Calculated properties

Within r²SCAN+rVV10 with HSE06 band edges, Co on Sr's site in BaSr2As2 (P-3m1) is found to have a unpaired electrons (charge +1) of 4, a unpaired electrons (charge 0) of 3 and a unpaired electrons (charge -1) of 2.
Within r²SCAN+rVV10 with HSE06 band edges, a cubic SrF2(110)/cubic La2O3(110) heterostructure is found to have a valence offset (film less substrate) of -3.32 eV and a conduction offset (film less substrate) of 0.84 eV.
Within HSE06, ScNbCo2Sb2 (1 0 0) (Pmn21) (slab thickness = 10.5 Å) is found to have a surface electron affinity of 3.8 eV.
Within r2SCAN, β-cadmium(II) oxalate (at 300 kelvin) is found to have a median speed (heat carriers) of 2.8 km/s and a median lifetime (heat carriers) of 6.5 ps.